- orthorhombic GaMn3V4 in Pmmm: r²SCAN magnetization M 0.13 μ_B/atom
- hexagonal Ni6PdCo in P-6m2: r²SCAN magnetization M 0.85 μ_B/atom
- Heusler InPd2Gd: GGA-PBEsol magnetization M 1.79 μ_B/atom
- cubic FeGdBa2O6 in Fm-3m: r2SCAN+U magnetization M 0.00 μ_B/atom
- orthorhombic CuSiO3 in Pmma, uniaxial strain ∥ [010]: +3%: LC-ωPBE (remark: not the ground state) magnetization M 0.20 μ_B/atom
- Ca6Pd2Ag in P-31m: r²SCAN magnetization M 0.00 μ_B/atom
- monoclinic Am2LiBr6 in C2/m: r2SCAN+rVV10 magnetization M 1.44 μ_B/atom
- AgCuPd2F8 in P-1: r²SCAN magnetization M 0.17 μ_B/atom
- monoclinic RuSrF5 in C2/c: r²SCAN magnetization M 0.00 μ_B/atom
- rhombohedral Bi2SbTe4 in R-3m: r2SCAN+rVV10 magnetization M 0.00 μ_B/atom
- trigonal TiIn3Se3S2 in P-3: r2SCAN+rVV10 magnetization M 0.00 μ_B/atom
- Ba6NpO8 in Fm-3m: r²SCAN magnetization M 0.00 μ_B/atom
- monoclinic GaZnAgSe3 in Cm: r²SCAN magnetization M 0.00 μ_B/atom
- triclinic PuSe2Cl4 in P-1: r2SCAN+rVV10 magnetization M 0.64 μ_B/atom
- TiCoIrCu in P4222: GGA-PBEsol magnetization M 0.12 μ_B/atom
- rhombohedral AlNi2Fe2 in R-3m: optB86b-vdW magnetization M 1.10 μ_B/atom
- Mn3C in Pnma: r²SCAN magnetization M 0.67 μ_B/atom
- tetragonal Ni2Pt4CoMnFe4 in P4mm, 1/1 SL: HSE magnetization M 1.83 μ_B/atom
- tetragonal PuSrNa2F8 in I-4m2: r²SCAN magnetization M 0.33 μ_B/atom
- Sc2FeRh5B2 in P4/mbm: r²SCAN magnetization M 0.47 μ_B/atom [experiment: saturation moment per atom = 0.33 μB (ordered Ti3Co5B2 type, maximum measured value)]
- tetragonal PdCo2Fe5 in I-4m2: GGA-PBEsol magnetization M 2.10 μ_B/atom
- triclinic PtCuF6 in P-1: HSE magnetization M 0.12 μ_B/atom
- B2 YIr in Pm-3m: rVV10 magnetization M 0.00 μ_B/atom
- monoclinic TiK3S3 in C2/m: r2SCAN+rVV10 magnetization M 0.00 μ_B/atom
- monoclinic Pt4Pd3V2 in C2/m: r²SCAN magnetization M 0.00 μ_B/atom
- GaV2O4 in I41/amd: r²SCAN magnetization M 0.00 μ_B/atom
- rhombohedral Cr3InZn2S8 in R-3m: r²SCAN magnetization M 0.00 μ_B/atom
- orthorhombic Ru3Co5 in Cmmm: r²SCAN magnetization M 1.56 μ_B/atom
- rhombohedral SrSiF6 in R-3m: r2SCAN+rVV10 magnetization M 0.00 μ_B/atom
- tetragonal HgFeAsO in P4/nmm: r²SCAN magnetization M 0.00 μ_B/atom
- monoclinic VMn2O5 in C2/c: HSE magnetization M 0.12 μ_B/atom
- tetragonal MnCs2F5 in P4/mmm: PBEsol+SOC magnetization M 0.00 μ_B/atom